Q: What does r2SCAN+rVV10 give for Np3O8F2 [No. 2]?
A: The unit cell volume is 208.8 Å³ and the number of formula units Z is 1.

Q: What does PBEsol give for V2InN [P63/mmc]?
A: The unit cell volume is 102.3 Å³ and the number of atoms in the cell is 8.